DFT results

tetragonal Ba₂CaWO₆(001)/tetragonal Ba₂ZnN₂(001) by r2SCAN+rVV10 -> work of separation 2.63 J/m², shortest distance across 1.97 Å, interface dipole 2.71 eV
R-3m Ti5Al2C3(0001) on Im-3m Cr(111) by r2SCAN+rVV10 -> work of separation 4.41 J/m², shortest distance across 2.49 Å, contact potential 0.63 eV